First-principles data

At the r²SCAN + spin-orbit coupling level, electron carriers in SrZrN₂ (space group R3̄m) (remark: The undoped crystal's own electrons and holes change the coefficient by 10 μV/K or more up to 10¹⁸ per cm³ at 600 K and up to 10¹⁹ at 900 K, and the second set's often at heavier doping and lower temperature too. Those values hang on the gap, and on giving electrons and holes the same relaxation time. r2SCAN usually makes a gap too narrow. HSE06 gives these bands a gap of 1.15 eV) shows a Seebeck coefficient at 600 K (doping 1e+18 per cm³) of -538 μV/K, a Seebeck coefficient at 600 K (doping 1e+19 per cm³) of -356 μV/K, a Seebeck coefficient at 600 K (doping 1e+20 per cm³) of -172 μV/K and a Seebeck coefficient at 600 K (doping 1e+21 per cm³) of -52 μV/K.

At the HSE06 + spin-orbit coupling level, electron carriers in TiNbSbO₆ (space group P1̄) shows a Seebeck coefficient at 600 K (doping 1e+18 per cm³) of -815 μV/K, a Seebeck coefficient at 600 K (doping 1e+19 per cm³) of -616 μV/K, a Seebeck coefficient at 600 K (doping 1e+20 per cm³) of -418 μV/K and a Seebeck coefficient at 600 K (doping 1e+21 per cm³) of -218 μV/K.

According to r²SCAN + spin-orbit coupling, electron carriers in Zn₃Sb₂ (trizinc diantimonide) (space group C2/m) (remark: The undoped crystal's own electrons and holes change the coefficient by 10 μV/K or more up to 10¹⁹ per cm³ at 300 K, up to 10¹⁹ at 600 K and up to 10²⁰ at 900 K, and the second set's often at heavier doping and lower temperature too. Those values hang on the overlap, and on giving electrons and holes the same relaxation time. r2SCAN can close a real gap. HSE06 gives these bands no gap) has a Seebeck coefficient at 600 K (doping 1e+18 per cm³) of -35 μV/K, a Seebeck coefficient at 600 K (doping 1e+19 per cm³) of -41 μV/K, a Seebeck coefficient at 600 K (doping 1e+20 per cm³) of -48 μV/K and a Seebeck coefficient at 600 K (doping 1e+21 per cm³) of -75 μV/K.

At the HSE06 + spin-orbit coupling level, electron carriers in Heusler Ru₂TiSn (space group Fm3̄m) shows a Seebeck coefficient at 600 K (doping 1e+18 per cm³) of -364 μV/K, a Seebeck coefficient at 600 K (doping 1e+19 per cm³) of -589 μV/K, a Seebeck coefficient at 600 K (doping 1e+20 per cm³) of -398 μV/K and a Seebeck coefficient at 600 K (doping 1e+21 per cm³) of -204 μV/K.